When Mg3ZnO4 (No. 221) is calculated with PET-OMAD-S (machine-learned potential), the unit cell volume is 75.75 Å³ and the number of formula units Z is 1.

When Pt3Bi2Se2 (No. 199) is calculated with r2SCAN, the unit cell volume is 637.6 Å³, the number of formula units Z is 4 and the volume per atom is 22.77 Å³.

When NiSnO2Cl2 (No. 25) is calculated with rev-vdW-DF2, the unit cell volume (Z = 1) is 103.5 Å³.

When ZrTiSi4 (No. 38) is calculated with LDA, the unit cell volume is 178.5 Å³ and the number of atoms in the cell is 12.

We ran PBEsol on BaY3Ru (No. 194) and found that its unit cell volume is 317.1 Å³ and its number of atoms in the cell is 10.

When Hf5Ag3 (P4/mmm) is calculated with PBEsol, the unit cell volume (8 atoms) is 156.5 Å³ and the volume per atom is 19.56 Å³.

When InAl2PAs2 (No. 119) is calculated with PBEsol, the unit cell volume (12 atoms) is 283.6 Å³.

When SrAu5 (P6/mmm) is calculated with r2SCAN+rVV10, the unit cell volume (Z = 1) is 125.5 Å³.